Computed values

Q: What does r2SCAN meta-GGA give for ScTiPd4 (Cmcm)?
A: The conventional cell volume (24 atoms) is 378.0 Å³ and the volume per atom is 15.75 Å³.